1. NiV2F12 [No. 2], atomically thin sheet, 2-layer stack: rVV10 cleaving energy 0.2 J/m²
2. Zr5Ga3 [No. 193]: r2SCAN plasma frequency 2.15 eV, √⟨v_F²⟩ 2.41 ×10⁵ m/s, bulk resistivity × electron mean free path 28.6 ×10⁻¹⁶ Ω m², smallest intraband plasma frequency 1.81 eV, ħω_p (max) 2.69 eV, electrical resistivity times electron mean free path (ρ·λ) for transport along the best axis 20.1 ×10⁻¹⁶ Ω m²